First-principles data

According to MACE-MPA-0 (a learned potential that was trained on PBE), at its own relaxed structure and not DFT's, Rh2TiSn (space group I4/mmm) has a volume of the conventional unit cell (Z = 2) of 125.6 Å³ and a volume per atom of 15.70 Å³.
At the PBE level, Hf<sub>5</sub>NiAu<sub>4</sub> (space group P4/n) shows a volume of the conventional unit cell (20 atoms) of 381.0 Å³ and a volume per atom of 19.05 Å³.
At the HSE12s level, BaIrGe<sub>2</sub> (space group R-3m) shows a volume of the conventional unit cell (hexagonal axes, Z = 3) of 274.2 Å³.
At the r2SCAN+rVV10 level, Ag<sub>2</sub>HgS<sub>2</sub> (space group C2/c) shows a volume of the conventional unit cell (Z = 4) of 479.4 Å³ and a volume per atom of 23.97 Å³.
According to AM05, SrMgO2 (space group P3121) has a volume of the conventional unit cell of 186.5 Å³ and a number of formula units Z of 3.
At the PBE level, Ag<sub>2</sub>CuSn (space group Pmm2) shows a volume of the conventional unit cell of 146.6 Å³, a number of atoms in the cell of 8 and a volume per atom of 18.33 Å³.
At the vdW-DF-cx level, MnN (space group I4/mmm) shows a volume of the conventional unit cell of 34.66 Å³ and a number of atoms in the cell of 4.
At the r2SCAN level, Ba<sub>2</sub>Pd<sub>6</sub>SnGe (space group C2/m) shows a volume of the conventional unit cell (20 atoms) of 459.0 Å³.
At the r2SCAN level, Ti<sub>3</sub>Mo<sub>3</sub>Os<sub>2</sub> (space group R32) shows a volume of the conventional unit cell (hexagonal axes, 24 atoms) of 367.7 Å³.
According to PBE, HfTiO4 (space group I41/amd) has a volume of the conventional unit cell (24 atoms) of 292.8 Å³.
At the optB86b-vdW level, chalcopyrite CdSiAs<sub>2</sub> (space group I-42d) shows a volume of the conventional unit cell of 385.8 Å³ and a number of formula units Z of 4.
At the MS1 level, β-CoAl shows a volume of the conventional unit cell of 22.53 Å³ and a number of atoms in the cell of 2.
According to r2SCAN, Zn<sub>3</sub>Si (space group P6<sub>3</sub>/mmc) has a volume of the conventional unit cell (8 atoms) of 119.7 Å³.
At the PET-OMat-S (machine-learned potential) level, Ag<sub>2</sub>CdSiS<sub>2</sub>Se<sub>2</sub> (space group Fmm2) shows a volume of the conventional unit cell (Z = 4) of 786.8 Å³.
At the PBEsol level, Ti<sub>2</sub>SiPb (space group P-6m2) shows a volume of the conventional unit cell (4 atoms) of 76.86 Å³.
At the r2SCAN level, TaRhPtZn (space group I-4m2) shows a volume of the conventional unit cell of 118.7 Å³, a number of formula units Z of 2 and a volume per atom of 14.84 Å³.
At the PBE level, rock-salt InP (space group Fm-3m) shows a volume of the conventional unit cell (8 atoms) of 169.6 Å³.
At the r2SCAN level, Zn22Be3S24 (space group P1) shows a volume of the conventional unit cell (49 atoms) of 936.4 Å³.
At the GFN1-xTB (tight binding) level, GeC<sub>3</sub> (space group P-4m2) shows a volume of the conventional unit cell of 34.49 Å³ and a number of atoms in the cell of 4.
At the r2SCAN level, ZrNb<sub>4</sub>O<sub>8</sub> (space group P-6m2) shows a volume of the conventional unit cell of 160.5 Å³ and a number of formula units Z of 1.
At the r2SCAN level, CaCd<sub>3</sub>O<sub>4</sub> (space group Cmmm) shows a volume of the conventional unit cell of 210.8 Å³, a number of formula units Z of 2 and a volume per atom of 13.17 Å³.
At the r2SCAN level, CuAlSi2O6 (space group C2/c) shows a volume of the conventional unit cell of 398.8 Å³ and a number of atoms in the cell of 40.
According to r2SCAN, LaGaAl<sub>2</sub> (space group Ama2) has a volume of the conventional unit cell of 354.2 Å³ and a number of atoms in the cell of 16.
At the PBEsol level, CoCu6 (space group C2/m) shows a volume of the conventional unit cell (Z = 2) of 156.4 Å³.